Calculations on In3Ga2 (P4/mbm) with DFT-r2SCAN yield a number of 5s electrons per indium atom in filled states of 1.3, an EF-referenced center of mass of the occupied In 5s partial DOS of -4.44 eV, a number of 5p electrons per indium atom in filled states of 1.6, an EF-referenced center of mass of the occupied In 5p partial DOS of -3.81 eV, a number of 4s electrons per gallium atom in filled states of 1.2 and an EF-referenced center of mass of the occupied Ga 4s partial DOS of -5.71 eV. With MACE-MPA-0 (machine-learned potential), we obtain for a (1 0 1) slab of tetragonal V₂MnRu₃ (P4/mmm, #123) (11.3 Å thick layer) (remark: not the ground state) a surface energy γ of 2.6 J m⁻². Calculations on trigonal FeMoCl₆ (P3̄1c, #163) with r²SCAN+U+rVV10 yield a ⟨V_Bader⟩(Fe) of 9.2 Å^3, a ⟨V_Bader⟩(Mo) of 13.8 Å^3 and a ⟨V_Bader⟩(Cl) of 27.8 Å^3. Calculations on MgZn7O8 (Cm) with DFT-r2SCAN yield a square root of the 1D mean-square displacement of O at 0 K of 5.4 pm, a square root of the 1D mean-square displacement of O at room temperature of 8.1 pm, a square root of the 1D mean-square displacement of Mg at 0 K of 5.0 pm, a square root of the 1D mean-square displacement of Mg at room temperature of 7.9 pm, a square root of the 1D mean-square displacement of Zn at 0 K of 4.2 pm and a square root of the 1D mean-square displacement of Zn at room temperature of 8.4 pm. With DFT-HSE06, we obtain for orthorhombic CoRh₂Ir (Pmmm, #47) a computed band gap of 0.0 eV. With r²SCAN+U, we obtain for rhombohedral Cd₂FePuO₆ (R3̄, #148) a volume per atom of 13 Å³ per atom. Calculations on Sc6CoNi3Zn2 (I4mm) (+1.6% biaxial strain in the (001) plane) with MACE-MPA-0 (machine-learned potential) yield a softest optical mode frequency at q = 0 (negative if unstable) of 57.50 cm-1. With HISS, we obtain for trigonal Fe₂Co₃Ge (P3̄m1, #164) a computed band gap of 0.0 eV. Calculations on a (1 1 0) slab of monoclinic ZnP₂ (terminated by 2 Zn over ZnP, from the bulk band edges) with DFT-r2SCAN yield a surface ionization energy of 4.6 eV. Calculations on rhombohedral Y₃N₂ (R3̄m, #166) with r²SCAN+rVV10, with independent particles yield a k_film(365 nm) of 0.89 and a film RI at 365 nm of 2.30. With r²SCAN+D3(BJ), we obtain for trigonal V₄S₅Te₃ (P3m1, #156) a softest optical mode frequency at q = 0 (negative if unstable) of -63.43 cm-1. Calculations on tetragonal Zn₈Ga (I4/mmm, #139) with DFT-r2SCAN yield a volume per atom of 15 Å³ per atom. Calculations on orthorhombic Sr₂AuF₆ (Cmce, #64) with DFT-r2SCAN yield a principal component of the electric field gradient at the strontium site of 1.75 ×10²¹ V/m², an EFG asymmetry parameter η at the Sr site of 0.81, an absolute value of the nuclear quadrupole coupling constant of strontium of 12.9 MHz and a maximum strontium nuclear quadrupole resonance (NQR) frequency of 2.04 MHz. With r²SCAN+U, we obtain for Tl2NiPu3O12 (P-1) a m(Ni) of 1.63 μB. With DFT-r2SCAN, we obtain for monoclinic Mg₂Ir₂Zn₃ (C2/m, #12) a ħω_p (intraband, unscreened) of 4.97 eV, a smallest principal Drude plasma energy ħω_p of 3.96 eV, a lowest-energy plasmon of 15.85 eV, a Q_LSP (−ε′/ε″) at 633 nm of 0.48, a solar absorptivity of the opaque material of 36 % and a visible light transmittance of a 10 nm film of 28 %. Calculations on tetragonal CoPt₅Cu₄ (P4/mmm, #123) with DFT-r2SCAN yield a computed band gap with SOC of 0.00 eV.